DFT results

Task: estimate the DFT (r2SCAN) result for the As_{Al} defect (site 1 of 2) in D022 niobium trialuminide (1/27 substitution).
Answer: unit-cell parameter a 3.828 Å, cell parameter along the c axis 8.616 Å, mean distance between the dopant and its 12 nearest neighbours 2.829 Å and change in average atomic volume 0.100 %

Task: estimate the hybrid DFT (HSE06) result for rhombohedral CoRhS3 (space group R-3, rhombohedral).
Answer: calculated energy gap 0.98 eV